crystal & space group & theory & crystal density [g/cm³] & energy above the convex hull of competing phases [meV/atom] \\
\hline
Au2Mn2O5 & #11 & r2SCAN+U & 8.73 & 30 \\